Ag2CuSbS4 in I-4 | optB88-vdW | cell volume V (Z = 2) 366.6 Å³
RbInVBr6 in P-31c, No. 163 | r2SCAN+U+rVV10 | volume of the unit cell 616.1 Å³ | number of formula units Z 2 | volume per atom 34.23 Å³
lithium aluminum disulfide (LiAlS2) in P3m1, No. 156 | DFT-PBEsol | volume of the unit cell (4 atoms) 77.98 Å³
Cs4Al3Cl13 in R3 | r2SCAN+rVV10 | cell volume (hexagonal axes) 2122 Å³ | number of formula units Z 3
O3-NaScO2 in R-3m | PET-OMat-S (machine-learned potential) | cell volume V (hexagonal axes) 144.3 Å³ | number of formula units Z 3 | volume per atom 12.02 Å³
potassium fluoride (KF) in Fm-3m, No. 225 | HSEsol | volume of the unit cell 147.5 Å³ | number of atoms in the cell 8
Li2MgIr in Fm-3m, No. 225 | DFT-PBE | cell volume V 225.9 Å³ | number of atoms in the cell 16
Ni2SSe in Cmmm | DFT-r2SCAN | unit cell volume 273.6 Å³ | number of atoms in the cell 16
Gd2FeIr3 in R-3m, No. 166 | DFT-PBE | unit-cell volume (hexagonal axes, Z = 3) 320.9 Å³
Nb3Zn in Pmm2, No. 25 | SevenNet-l3i5 (machine-learned potential) | unit cell volume 70.86 Å³ | number of formula units Z 1 | volume per atom 17.72 Å³
BeZn3SeS3 in Pmm2, No. 25 | DFT-r2SCAN | volume of the unit cell (8 atoms) 151.4 Å³ | volume per atom 18.93 Å³
boron monosulfide (BS) in Fmm2, No. 42 | r2SCAN+D3(BJ) | unit cell volume 219.6 Å³ | number of atoms in the cell 16 | volume per atom 13.73 Å³